First-principles data

Crystal; Symmetry; System; Theory; Result
PdRhO₂ delafossite; -; [0001] axis strained uniaxially by -2.4%; SOGGA; V/N 11.7 Å³/atom
Bi₂Pd₃Sr; #12; -; r²SCAN; "modulus of elasticity in shear 18 GPa; Young's modulus E 51 GPa"
PdCo₂; #139; -; r²SCAN; electronic DOS at the Fermi energy 0.80 per eV per atom
Ba4SbPCl2; P2/m; -; r2SCAN+rVV10; calculated smallest direct gap including spin–orbit coupling (SOC) 0.90 eV
Nb₂O₅; #19; -; r²SCAN; "maximum e33 over all directions 0.94 C m⁻²; piezoelectric coefficient d33 maximized over crystal orientation 12.3 pC/N; max. shear d coefficient 29.5 pC/N; abs(dh) 0.0 pC/N; maximum longitudinal piezoelectric voltage coefficient 51.2 mV m/N; largest squared electromechanical coupling coefficient for thickness vibration 3.3 %"
PdPt₅S₁₂; #12; under uniaxial strain of +1.6% in the [100] direction, other dimensions fixed; CAM-B3LYP; calculated bandgap 3.58 eV
Cd₄RbP₂As; #166; ε_biax = +1.5% in the (0001) plane; MACE-MPA-0 (machine-learned potential); lowest zone-center optical phonon frequency (negative if imaginary) 36.53 1/cm
Pt₂LiNa₃O₆; #12; -; r²SCAN; "calculated smallest direct band-gap energy Eg,dir 2.46 eV; calculated band-gap energy (incl. SOC) 2.18 eV"
GaFeF₆; #148; -; r2SCAN+U and HSE06; highest polar LO phonon frequency 669 1/cm
Ba2AuAs; R-3m; -; LDA; CBM effective mass 0.21 mₑ
AgAl2; P-3m1; -; r²SCAN; "electric field gradient Vzz at Ag -2.12 ×10²¹ V/m²; Ag-site field-gradient asymmetry parameter 0.00; electric field gradient Vzz at Al -1.12 ×10²¹ V/m²; Al-site field-gradient asymmetry parameter 0.00; unsigned quadrupole coupling constant (QCC) of Al 3.97 MHz; maximum aluminum nuclear quadrupole resonance (NQR) frequency 1.19 MHz"
RaSr3Mn4O12; P-6m2; -; r2SCAN+U; "ab-plane hole mass 3.8 mₑ; hole effective mass along the c axis 5.3 mₑ"
Hf4ZrS10; C2/m; -; PET-OMat-S+D3(BJ) (machine-learned potential); V/N 21.6 Å³/atom
C14H18CuMo4N10O13; P-1; -; r2SCAN+rVV10; net magnetization 0.02 Bohr magnetons per atom
NiPdF₆; #148; udud magnetic order; r2SCAN0; calculated bandgap 3.78 eV
V₂ZrMnO₆; #1; -; r2SCAN+U; "E_above_hull 82 meV/atom; density ρ 5.16 g/cc"